DFT results

r2SCAN predicts that Li$_6$MoN$_4$ (P4$_2$/nmc, no. 137) has a rigidity modulus of 72.6 GPa, a Young's modulus of 171 GPa, a Poisson's ratio σ of 0.18, a D$_{calc}$ of 3.00 g/cc, a bulk modulus of 88.6 GPa and a universal elastic anisotropy index of 0.04. r²SCAN+U gives LiVSiO$_4$ (Cmcm, no. 63) a rigidity modulus of 83 GPa and a Young's modulus of 211 GPa.